First-principles data

Within r2SCAN, a nanosheet of hexagonal ZrSeTe in P6$_3$mc (3-layer stack) is found to have a surface ionization energy of 5.0 eV. Within MS-PBEl, the (100) surface of Al5AsSb4 in Imm2 (4.3 Å film) is found to have a surface ionization energy of 5.4 eV. Within r2SCAN, the tetragonal ZnBeO$_2$(102) surface in I$\bar{4}$2d (O termination above Zn$_2$Be$_2$O$_2$, from the bulk band edges) is found to have a surface ionization energy of 6.7 eV. Within HSE06, the (101) surface of BaTm2S4 in Pnma (ending in S over S, Tm, S and S, from the bulk band edges) (remark: 4f levels left out) is found to have a surface ionization energy of 6.8 eV. the orthorhombic aluminum fluoride(010) surface in Cmcm (half a plane of Al termination above F, from the bulk band edges) was studied in HSE06, where its surface ionization energy equals 12.9 eV. the tetragonal In$_4$SnTe$_5$(100) surface in I4/mmm (thickness t = 4.4 Å) was studied in HSE06, where its surface ionization energy equals 5.3 eV. the scheelite-type calcium tungstate(101) surface (CaO termination above O, from the bulk band edges) was studied in HSE06, where its surface ionization energy equals 7.2 eV. Within HSE06, the (110) surface of Ca2Fe7O11 in C2/m (ending in O over Ca, from the bulk band edges) is found to have a surface ionization energy of 3.5 eV. A (110) slab of SrSiAs$_2$ (slab thickness of about 10 Å, surface indexed in the ordered cell) was studied in HSE12, where its ionization energy equals 4.7 eV. the monoclinic Er(OH)$_2$Cl(001) surface in P2$_1$/m (Cl termination above H, from the bulk band edges) was studied in HSE06 (remark: 4f levels left out), where its surface ionization energy equals 8.3 eV. Within r2SCAN, the bixbyite thulium oxide(201) surface (O (out of TmO$_2$) termination above Tm, TmO (out of TmO$_2$) and 2 O, from the bulk band edges) (remark: 4f levels left out) is found to have a surface ionization energy of 5.3 eV. the orthorhombic barium zirconate(101) surface in Imma (ZrO$_2$ termination above BaO, from the bulk band edges) was studied in r2SCAN, where its surface ionization energy equals 5.7 eV. the orthorhombic LaLuSe$_3$(101) surface in Pnma was studied in r2SCAN+rVV10, where its surface ionization energy equals 6.0 eV. Within LDA+U, a nanosheet of WMoO$_6$ (remark: doubtful) is found to have an ionization energy of 9.0 eV. Within HSE06, the orthorhombic Sn$_7$GeO$_{16}$(110) surface in Immm (4 O termination above Sn$_3$Ge, from the bulk band edges) is found to have a surface ionization energy of 9.2 eV. Within HSE06, the (10-1) surface of C16H26Cu2N4O12 in P-1 (ending in H (out of CH3O2) over H (out of H2O), CH (out of CH2O), H, C, H, 2 H, H, O, HO (out of CH2O), C, HO (out of H2O), C3N, CH2O2 (out of CH3O2) and O, from the bulk band edges) is found to have a surface ionization energy of 6.4 eV.